crystal; symmetry; theory; result
TaRe2; I4/mmm; DFT (LDA); "conventional cell volume (Z = 2) 91.27 Å³; volume per atom 15.21 Å³"
2H-CuGaO₂; P6₃/mmc; PET-MAD-S 1.6 (machine-learned potential); conventional cell volume (Z = 2) 87.21 Å³
intermetallic Nb₂Fe₃Al₃; R-3m; DFT-r2SCAN; "conventional cell volume (hexagonal axes, 72 atoms) 1032 Å³; volume per atom 14.34 Å³"
intermetallic BaAgZn₂; R-3m; DFT-PBEsol; conventional cell volume (hexagonal axes, Z = 3) 295.3 Å³
Y₂Pd₅Ge₂ (yttrium palladium germanide); P4/mmm; r2SCAN+SOC; "conventional cell volume (Z = 1) 159.2 Å³; volume per atom 17.69 Å³"
intermetallic Ba₃SrPt₄In₈; Cm; DFT-PBEsol; conventional cell volume (32 atoms) 808.2 Å³
SbAsTe2Se; Cm; r2SCAN+D3(BJ); "conventional cell volume (20 atoms) 595.3 Å³; volume per atom 29.76 Å³"
MoPdNi2Ge2; P4mm; DFT-r2SCAN; "conventional cell volume 81.35 Å³; number of formula units Z 1"
GdPS₄; I4₁/acd; DFT-r2SCAN; conventional cell volume (Z = 16) 2241 Å³
Ca₂AsI; R-3m; DFT-HSE06; "conventional cell volume (hexagonal axes) 375.1 Å³; number of atoms in the cell 12"
NaLaSn₂O₆ (sodium lanthanum tin oxide); P4/mmm; DFT-r2SCAN; "conventional cell volume 131.8 Å³; number of atoms in the cell 10; volume per atom 13.18 Å³"
CrVO₃(OH); Pm; r2SCAN+U+rVV10; "conventional cell volume 61.25 Å³; number of formula units Z 1; volume per atom 8.750 Å³"
Ti3Co5; P4/mmm; PET-OMat-S (machine-learned potential); conventional cell volume (Z = 1) 101.2 Å³
Pb₂ZrTiO₆ (lead zirconium titanium oxide); Amm2; DFT-PBE; conventional cell volume (20 atoms) 287.0 Å³
HfTi₃N (hafnium titanium nitride); Pm-3m; DFT-r2SCAN; conventional cell volume (Z = 1) 75.30 Å³
RhAlCu6; P4/mmm; DFT-r2SCAN; conventional cell volume (Z = 1) 96.73 Å³